Calculated properties

Compound  Symmetry  Case  Functional  Result
orthorhombic Nb2FeB2  Immm, No. 71  -  r2SCAN meta-GGA  CIELAB lightness L* 76; CIELAB a* 2; b* value 2; C* value in CIELAB color space 3
tetragonal FeIr2Ga2Al  P4/nmm, No. 129  -  r2SCAN meta-GGA  theoretical density 12.43 g/cm³; energy relative to competing phases 121 meV atom⁻¹; cohesion energy 5.18 eV per atom; electronic DOS g(EF) 0.41 per eV per atom
monoclinic Ca4ZnFe3Si8O24  P2, No. 3  -  r2SCAN+U  me* (DOS) 0.34 mₑ; conduction band effective density of states Nc at 300 K 4.9e+18 per cm³; gap to the next-higher conduction band in the same spin channel 0.10 eV; energy offset to the CBM of the other spin channel 0.05 eV; effective hole mass 17 mₑ; density-of-states mass md* for holes 7.0 mₑ
Th2S3-type Ti2O3  -  -  r2SCAN+U  thermal pressure slope ∂Pth/∂T along a at 300 K 6.1 MPa/K; thermal pressure slope ∂Pth/∂T along b at 300 K 6.3 MPa/K; c-axis thermal pressure coefficient at 300 K 5.0 MPa/K
(0001) rhombohedral Ca2Fe9Al8 surface  R-3m, No. 166  -  RPBE  ΔE_ads of undissociated N2 at the RPBE level -1.14 eV
rhombohedral NaBa3SbO6  R-3c, No. 167  -  r2SCAN meta-GGA  single-axis rms displacement u_rms (Na, 0 K) 0.062 angstrom; single-axis rms displacement u_rms (Ba, 0 K) 0.036 angstrom; single-axis rms displacement u_rms (Sb, 0 K) 0.030 angstrom; single-axis rms displacement u_rms (O, 0 K) 0.060 angstrom
orthorhombic AuMg3Zn2  Amm2, No. 38  -  DFT (PBEsol)  average volume per atom 17.0 Å³/atom
orthorhombic Sr2ScGaS5  Cmc2_1, No. 36  Si_{Ga}  r2SCAN with HSE06 band edges  donor level (0/+1) above Ev 2.40 eV; donor level (0/+1) below Ec 0.54 eV